Simulation summary

BeCdSe2 (Pna2_1) was studied in a thermal average over PBEsol's bands (fitted to HSE06's), where its electrons' conductivity mass on HSE06's bands equals 0.202 mₑ.